* Ru(11-20)/ML MoSi2N4 contact: r2SCAN+rVV10 with HSE06 band edges (remark: this method failed a lab check: a barrier's change between two contacts, against spectra) φBn 0.076 eV, φBp 2.301 eV
* c-BN(001)/NiSi2 interface: r2SCAN with HSE06 band edges (remark: this method failed its lab check) φBn 3.12 eV, φBp 2.66 eV
* YPb3 on AlGaN2(10-10): r2SCAN with HSE06 band edges (remark: this method failed its lab check) φBn 1.99 eV, φBp 2.20 eV
* hexagonal Ti5Si3(0001)/orthorhombic Al2TiO5(011): r2SCAN+rVV10 with HSE06 band edges (remark: this method failed a lab check: a barrier's change between two metals on one substrate) φBn 0.499 eV, φBp 4.22 eV
* NiGa on CdSe(10-10): r2SCAN with HSE06 band edges (remark: this method failed a lab check: a barrier's change between two contacts on one III–V crystal; this method failed a lab check: a barrier's change between two nitrides or other such compounds on Si or Ge) φBn 0.136 eV, φBp 1.28 eV
* Si(110)/Er3Si5 interface: r2SCAN with HSE06 band edges (remark: 4f levels left out) φBn 0.658 eV, φBp 0.461 eV
* TaN(10-10) [P-6m2]/cubic ScNiSb(110): r2SCAN+rVV10 with HSE06 band edges (remark: this method failed a lab check: a barrier's change between two metals on one substrate) φBn 0.20 eV, φBp 0.16 eV
* cubic FeCo(110)/orthorhombic BaTiO3(010): r2SCAN+rVV10 with HSE06 band edges (remark: this method failed a lab check: a barrier's change between two metals on one substrate) φBn 0.13 eV, φBp 3.39 eV
* Si(110)/Ir2Si interface, with Sc segregated at the interface: r2SCAN with HSE06 band edges (remark: this method failed its lab check) φBn 0.76 eV, φBp 0.36 eV
* SiO2(0001) (quartz structure)/Pd(111) interface: r2SCAN+rVV10 with HSE06 band edges φBn 2.97 eV [observed: Pd on SiO2 (amorphous): Schottky barrier for electrons 4.2 eV (film)]
* CuZn(110)/ML α-In2Se3 (tetrahedral In down) contact: r2SCAN+rVV10 with HSE06 band edges (remark: this method failed a lab check: a barrier's change between two contacts, against spectra) φBn 0.292 eV, φBp 1.245 eV
* Cr3Si on ZnO(10-10): r2SCAN with HSE06 band edges (remark: this method failed its lab check) φBn -0.03 eV, φBp 2.53 eV